First-principles data

When hole transport in SrSi6N8 in #44 is calculated with HSE06+SOC, the thermoelectric power (TEP) at 900 K with doping of 1e+18 per cubic centimetre is 790 uV/K, the thermoelectric power (TEP) at 900 K with doping of 1e+19 per cubic centimetre is 592 uV/K, the thermoelectric power (TEP) at 900 K with doping of 1e+20 per cubic centimetre is 393 uV/K and the thermoelectric power (TEP) at 900 K with doping of 1e+21 per cubic centimetre is 194 uV/K.
We ran r²SCAN+SOC on CB electrons in Ba4Hf3O10 in #139 and found that its thermoelectric power (TEP) at 900 K with doping of 1e+18 per cubic centimetre is -700 uV/K, its thermoelectric power (TEP) at 900 K with doping of 1e+19 per cubic centimetre is -502 uV/K, its thermoelectric power (TEP) at 900 K with doping of 1e+20 per cubic centimetre is -307 uV/K and its thermoelectric power (TEP) at 900 K with doping of 1e+21 per cubic centimetre is -123 uV/K.
We ran r²SCAN+SOC on holes in Ba2P2S6 in P21/c and found that its thermoelectric power (TEP) at 900 K with doping of 1e+18 per cubic centimetre is 803 uV/K, its thermoelectric power (TEP) at 900 K with doping of 1e+19 per cubic centimetre is 604 uV/K, its thermoelectric power (TEP) at 900 K with doping of 1e+20 per cubic centimetre is 406 uV/K and its thermoelectric power (TEP) at 900 K with doping of 1e+21 per cubic centimetre is 210 uV/K.
When hole transport in OsSbSe in #14 is calculated with HSE06+SOC, the thermoelectric power (TEP) at 900 K with doping of 1e+18 per cubic centimetre is 773 uV/K, the thermoelectric power (TEP) at 900 K with doping of 1e+19 per cubic centimetre is 576 uV/K, the thermoelectric power (TEP) at 900 K with doping of 1e+20 per cubic centimetre is 378 uV/K and the thermoelectric power (TEP) at 900 K with doping of 1e+21 per cubic centimetre is 184 uV/K.
When hole transport in α-WO3 in #129 is calculated with r²SCAN+SOC (remark: The undoped crystal's own electrons and holes change the coefficient by 10 μV/K or more up to 10¹⁸ per cm³ at 600 K and up to 10¹⁹ at 900 K, and the second set's often at heavier doping and lower temperature too. Those values, of which some even have their sign reversed, hang on the gap, and on giving electrons and holes the same relaxation time. r2SCAN usually makes a gap too narrow. HSE06 gives these bands a gap of 1.70 eV), the thermoelectric power (TEP) at 900 K with doping of 1e+18 per cubic centimetre is -196 uV/K, the thermoelectric power (TEP) at 900 K with doping of 1e+19 per cubic centimetre is 490 uV/K, the thermoelectric power (TEP) at 900 K with doping of 1e+20 per cubic centimetre is 362 uV/K and the thermoelectric power (TEP) at 900 K with doping of 1e+21 per cubic centimetre is 169 uV/K.
We ran r²SCAN+SOC on hole transport in BiInS2 in #15 (remark: The undoped crystal's own electrons and holes change the coefficient by 10 μV/K or more up to 10²¹ per cm³ at 300 K, up to 10²¹ at 600 K and up to 10²¹ at 900 K, and the second set's often at heavier doping and lower temperature too. Those values, of which some even have their sign reversed, hang on the overlap, and on giving electrons and holes the same relaxation time. r2SCAN can close a real gap. HSE06 gives these bands no gap) and found that its thermoelectric power (TEP) at 900 K with doping of 1e+18 per cubic centimetre is -6 uV/K, its thermoelectric power (TEP) at 900 K with doping of 1e+19 per cubic centimetre is -6 uV/K and its thermoelectric power (TEP) at 900 K with doping of 1e+20 per cubic centimetre is -6 uV/K.
We ran r²SCAN+SOC on holes in ZnGaSnSb3 in Imm2 (remark: The undoped crystal's own electrons and holes change the coefficient by 10 μV/K or more up to 10¹⁹ per cm³ at 300 K, up to 10²⁰ at 600 K and up to 10²⁰ at 900 K, and the second set's often at heavier doping and lower temperature too. Those values, of which some even have their sign reversed, hang on the gap, and on giving electrons and holes the same relaxation time. r2SCAN can close a real gap) and found that its thermoelectric power (TEP) at 900 K with doping of 1e+18 per cubic centimetre is -94 uV/K, its thermoelectric power (TEP) at 900 K with doping of 1e+19 per cubic centimetre is -71 uV/K and its thermoelectric power (TEP) at 900 K with doping of 1e+20 per cubic centimetre is 104 uV/K.
When CB electrons in RbNdSe2 in #166 is calculated with HSE06, the thermoelectric power (TEP) at 900 K with doping of 1e+18 per cubic centimetre is -674 uV/K, the thermoelectric power (TEP) at 900 K with doping of 1e+19 per cubic centimetre is -476 uV/K, the thermoelectric power (TEP) at 900 K with doping of 1e+20 per cubic centimetre is -281 uV/K and the thermoelectric power (TEP) at 900 K with doping of 1e+21 per cubic centimetre is -114 uV/K.